| compound | symmetry | functional | remark | result |
|---|---|---|---|---|
| ScNi$_{4}$Be | #191 | DFT-r2SCAN | - | unit cell volume 142.7 Å³; number of formula units Z 2; volume per atom 11.89 Å³ |
| TiTcCoSn | F-43m | DFT-r2SCAN | - | volume of the unit cell (16 atoms) 236.3 Å³; volume per atom 14.77 Å³ |
| half-Heusler MnPtSn | F-43m | vdW-DF2 | - | unit cell volume (12 atoms) 264.1 Å³; volume per atom 22.01 Å³ |
| InB$_{2}$N$_{2}$P | #156 | r2SCAN+D3(BJ) | - | conventional cell volume (Z = 1) 60.80 Å³ |
| rock-salt PbTe | Fm-3m | MS2 | - | conventional cell volume (Z = 4) 267.4 Å³; volume per atom 33.42 Å³ |
| Sr$_{2}$OsGaO$_{6}$ | #225 | DFT-r2SCAN | not the ground state | unit cell volume (Z = 4) 479.9 Å³; volume per atom 12.00 Å³ |
| GdFe$_{3}$NiB$_{4}$ | #31 | DFT-r2SCAN | - | unit cell volume 181.3 Å³; number of atoms in the cell 18; volume per atom 10.07 Å³ |
| Au2Al | P63/mmc | EAM (force field) | - | volume of the unit cell (6 atoms) 104.4 Å³; volume per atom 17.40 Å³ |
| RbTlCl$_{2}$ | #225 | HSEsol | - | unit cell volume (16 atoms) 450.6 Å³ |
| CuAg$_{5}$ZnO$_{8}$ | #71 | DFT-PBEsol | - | cell volume (Z = 2) 441.6 Å³; volume per atom 14.72 Å³ |
| KRbZrF$_{6}$ | #164 | PET-MAD-S 1.6 (machine-learned potential) | - | unit-cell volume (Z = 2) 296.4 Å³ |
| Mo3C2Si | P63/mmc | DFT-PBEsol | - | volume of the unit cell 141.2 Å³; number of formula units Z 2 |
| ZnCdSn$_{2}$Sb$_{4}$ | #82 | DFT-r2SCAN | - | cell volume V (16 atoms) 531.7 Å³ |
| AgAuCl$_{2}$ | #156 | PBE+D3(BJ) | - | volume of the unit cell 187.0 Å³; number of formula units Z 2; volume per atom 23.37 Å³ |
| BaAgSi | P63/mmc | DFT-r2SCAN | - | volume of the unit cell (6 atoms) 168.3 Å³ |
| NaPdGa$_{6}$ | #123 | MS2 | - | conventional cell volume (Z = 1) 150.1 Å³ |
| NbV$_{3}$Cr$_{2}$Co$_{2}$ | #107 | PET-OMat-S (machine-learned potential) | - | unit cell volume 205.2 Å³; number of formula units Z 2; volume per atom 12.83 Å³ |
| CaZn$_{2}$N$_{2}$ | #164 | DFT-PBE | - | cell volume (Z = 1) 63.10 Å³ |
| AgNiAl$_{2}$ | #187 | AM05 | - | unit cell volume (Z = 1) 56.57 Å³; volume per atom 14.14 Å³ |
| WMoN2 | Pnnm | DFT (LDA) | - | cell volume 77.57 Å³; number of formula units Z 2 |
| tetragonal strontium hafnate | #140 | DFT-r2SCAN | - | unit cell volume 271.7 Å³; number of atoms in the cell 20 |
| Na$_{2}$NiSe$_{2}$ | #36 | DFT (LDA) | - | unit cell volume (20 atoms) 394.0 Å³ |
| ScGa$_{2}$In$_{3}$N$_{6}$ | #12 | DFT-PBEsol | - | unit cell volume 271.9 Å³; number of formula units Z 2 |
| hcp holmium | - | r2SCAN+D4 | - | volume of the unit cell 62.86 Å³; number of atoms in the cell 2; volume per atom 31.43 Å³ |